Simulation summary

monoclinic In8AlGaP6Bi4 (space group C2, #5) / r2SCAN meta-GGA / unit cell volume 1166 Å³ / number of formula units Z 2
HfCr2P12 (space group C2/c) / GGA-PBE / unit cell volume 959.4 Å³ / number of formula units Z 4 / volume per atom 15.99 Å³
orthorhombic SiCl2 (space group Pnma, #62) / r²SCAN+D3(BJ)-ATM / unit cell volume (Z = 4) 333.1 Å³ / volume per atom 27.76 Å³
rhombohedral SrHfP2 (space group R3m, #160) / GGA-PBEsol / unit cell volume (hexagonal axes, Z = 3) 265.5 Å³
cubic LaAl6 (space group Pm-3m, #221) / GGA-PBE / unit cell volume (Z = 1) 223.5 Å³ / volume per atom 31.93 Å³
α-PbO2-type SnO2 (space group Pbcn) / r2SCAN meta-GGA / unit cell volume 142.3 Å³ / number of atoms in the cell 12
monoclinic Mg3InN3 (space group P2/m, #10) / r2SCAN meta-GGA / unit cell volume (Z = 2) 187.9 Å³ / volume per atom 13.42 Å³
Cs2RbAuF6 (space group Fm-3m) / MACE-MPA-0 (machine-learned potential) / unit cell volume (40 atoms) 898.3 Å³ / volume per atom 22.46 Å³
triclinic H12CuPbN2O6 (space group P-1, #2) / r²SCAN+D3(BJ) / unit cell volume 171.1 Å³ / number of formula units Z 1 / volume per atom 7.775 Å³
monoclinic Sr6IrRhC6P4N2 (space group Pm, #6) / r2SCAN meta-GGA / unit cell volume (20 atoms) 434.1 Å³
orthorhombic W3FeB3 (space group Cmcm, #63) / r2SCAN meta-GGA / unit cell volume (Z = 4) 289.2 Å³
orthorhombic Ag2ZnGeS2Se2 (space group Fmm2, #42) / GGA-PBEsol / unit cell volume (Z = 4) 719.9 Å³